Computed values

Q: What does r2SCAN+rVV10 give for Cs3Ce2AgSe6 (C2/m)?
A: The Vzz(Ag) is 2.52 ×10²¹ V/m², the asymmetry parameter η of the Ag EFG tensor is 0.66, the Vzz(Ce) is 3.82 ×10²¹ V/m² and the asymmetry parameter η of the Ce EFG tensor is 0.17.

Task: estimate the r2SCAN result for As4 Mo1 Nb1 (Cm).
Answer: second-order elastic constant C46 18.2 GPa

Task: estimate the HSE06 result for BaCe(PO4)2 (C2/c).
Answer: calculated Eg^dir 3.11 eV, calculated band-gap energy (incl. SOC) 2.98 eV and calculated lowest direct energy gap with spin–orbit effects 2.98 eV

Q: What does r2SCAN give for P1 Ti1 Y1 (P4/nmm)?
A: The Y 4d partial density of states at the Fermi level per eV per Y atom is 0.58, the Ti 3d partial density of states at the Fermi level per eV per Ti atom is 0.83 and the P 3p partial density of states at the Fermi level per eV per P atom is 0.039.

Q: What does r2SCAN+rVV10 shifted to the HSE06 gap give for C6H4CoN4O2 (P212121)?
A: The RI (long-wavelength limit) is 1.79, the high-frequency relative permittivity is 3.19, the n(589 nm) is 1.83, the Δn(λ → ∞) is 0.371, the birefringence at 589 nm is 0.400 and the νd is 27.

Q: What does r2SCAN+U shifted to the HSE06 gap give for Rh2O3(II)-type Cr2O3?
A: The RI (long-wavelength limit) is 2.29, the high-frequency relative permittivity is 5.25, the n(589 nm) is 2.36, the Δn(λ → ∞) is 0.043, the birefringence at 589 nm is 0.050 and the νd is 25.
In experiments on Cr2O3 (R-3c), the electronic permittivity is 6.5 (from n squared). In experiments on Cr2O3 (hexagonal, R-3c), the refractive index is 2.551 (at 589 nm).

Q: What does PBEsol+U give for Ba3 Mg1 O6 Rh1 (R-3c)?
A: The highest longitudinal-optic (LO) polar mode frequency is 601 cm⁻¹.

Task: estimate the r2SCAN result for the complex formed by Ca at the Ga position and a Ga self-interstitial (Ca_Ga–Ga_i) in Ga1 N1.
Answer: metastable charge-state transition level (+1/0) referenced to the VBM 2.12 eV